Simulation summary

- Cr$_4$O$_7$ (P$\bar{1}$): r2SCAN+U formation energy from the elements -2.20 eV atom⁻¹
- SbS$_8$Cl$_3$ (P$\bar{1}$): r2SCAN+rVV10 m*$_{DOS}$ (electrons) 4.1 m_0, effective density of states in the conduction band at 300 K 2.1e+20 cm⁻³, CB1–CB2 separation 0.03 eV, effective mass (holes) 2.4 m_0, valence-band density-of-states effective mass 5.6 m_0, effective density of states in the valence band at 300 K 3.3e+20 cm⁻³
- AlNiCu (P4mm): PBEsol+SOC density of states within about 0.2 eV of the Fermi energy 0.505 states/eV per atom
- MgMn$_6$Sn$_6$ (P6/mmm), double counting: fixed, kelvin: 600: r2SCAN+DMFT at 600 K with a fixed double counting magnetic-ion character at the poorer band edge in DMFT, set to 0 if gapless or if a wide band determines the gap 0.00 %
- Si$_{11}$C$_{13}$ (P6$_3$cm): HSE calculated band-gap energy 2.93 eV
- HfTiZrSn (P4mm): SOGGA volume per atom 20.0 Å³/atom
- YNi$_4$In (F$\bar{4}$3m), neutral nickel monovacancy, calculated in a cell of 24 atoms: HISS density of states within about 0.4 eV of the Fermi energy 0.426 states/eV per atom
- Ba$_3$Mg$_7$Pt$_4$ (C2/m): r²SCAN ħω_p 3.08 eV, root-mean-square Fermi velocity 4.70 ×10⁵ m/s, interconnect figure of merit ρλ 26.1 ×10⁻¹⁶ Ω m², ω$_p$,min 2.62 eV, largest principal value of ω$_p$ 3.39 eV, ρλ product along the best axis 21.7 ×10⁻¹⁶ Ω m²
- CrTe$_2$ (Pa$\bar{3}$): r²SCAN volume per atom 25.4 Å³/atom
- tetragonal Cs3RuCl7 (No. 127): r2SCAN+rVV10 shortest Ru–Cl bond length 2.33 Å, shortest Cs–Cl bond length 3.42 Å
- W$_3$MoB$_4$ (Imm2): r²SCAN (remark: metallic, and in good metals electrons carry most of the heat) ratio of bulk to shear moduli (K/G) 1.60, v$_l$ 6.82 km s⁻¹, transverse sound velocity 3.98 km s⁻¹, mean sound speed 4.42 km s⁻¹, Debye temperature 604 K, minimum lattice thermal conductivity 1.7 W/mK
- BaPd$_2$P$_4$ (I4/mmm): r²SCAN volume per atom 19.9 Å³/atom
- In$_4$N$_2$PAs (Pm), shear strain of +2.25% between the [010] and [001] directions: PET-OMAD-S (machine-learned potential) lowest zone-centre optic mode frequency (negative when imaginary) 41.42 cm^-1
- La$_3$FeGa$_5$ (P$\bar{6}$2m): r²SCAN shortest Fe–Ga bond length 2.77 Å, Ga–Ga nearest-neighbor distance 2.87 Å, shortest La–Fe bond length 2.97 Å
- W$_3$Mo$_3$Al$_2$ (P$\bar{4}$m2): EAM (force field) (remark: doubtful: it relaxed to a cell whose proportions differ from the given one's by over 8%) elastic constant C$_{44}$ 89.91 GPa, Poisson's ratio from the Hill-averaged bulk and shear moduli 0.320, longitudinal sound speed in the polycrystalline material 5.435 km s⁻¹, isotropic aggregate V$_S$ 2.795 km s⁻¹, Debye characteristic temperature from elastic data 368.3 K
- Ba$_2$NiPdN (P4/mmm): r²SCAN 5p-projected electron count per Ba site in the occupied bands 6.0, normalized first moment of the occupied Ba 5p projected density of states about E$_F$ -13.44 eV, 3d-projected electron count per Ni site in the occupied bands 8.6, normalized first moment of the occupied Ni 3d projected density of states about E$_F$ -2.18 eV, 4d-projected electron count per Pd site in the occupied bands 9.7, normalized first moment of the occupied Pd 4d projected density of states about E$_F$ -2.09 eV